Simulation summary

formula  space group  case  measured  method  remark  result
Dy3Ni6Ga2  Im-3m  -  -  r2SCAN+rVV10, from the optical spectrum  -  free-carrier plasma energy 2.19 eV
AgGaTe2  I4/mcm  -  AgGaTe2 (chalcopyrite, I-42d): density 6.05 g/cm³ (X-ray)  DFT-PBEsol  -  theoretical density 7.242 g/cm3; mean nearest-neighbour distance 2.804 angstrom; cell length a 7.788 angstrom; unit cell dimension c 6.545 angstrom; average Ag-site bond length (10 nearest neighbors) 3.272 angstrom
YPdAl3  Pnma, No. 62  -  -  DFT (r2SCAN)  metallic, and in good metals electrons carry most of the heat  ratio of bulk modulus to shear modulus 1.84; longitudinal acoustic velocity 5.91 km/s; vt 3.32 km/s; average sound speed v_avg 3.69 km/s; Debye temperature 414 K; minimum lattice thermal conductivity 0.99 W/mK
CsCaAsO4  P21/m, No. 11  -  -  DFT (r2SCAN)  -  number of electrons in occupied 2p states per O atom 5.1; mean energy of the filled oxygen 2p states measured from the valence band edge -1.60 eV
Ag2PdP2O7  C2/c, No. 15  -  -  DFT (r2SCAN)  -  C46 -4.0 GPa
La3OS3  Pnma, No. 62  -  -  DFT (r2SCAN)  -  distance to the convex hull 25 meV atom⁻¹; cohesion energy 6.17 eV/atom; theoretical density 5.42 g/cm3
rhodium(111)/trigonal silica(10-10) interface  -  -  -  r2SCAN+rVV10  -  d_min (film–substrate) 2.12 angstrom
sodium uranate(V)  Pnma, No. 62  (001) surface plane, outermost layer 2 O, subsurface O  -  r2SCAN+U  -  sphere-integrated magnetisation of the outermost uranium atoms 0.81 μB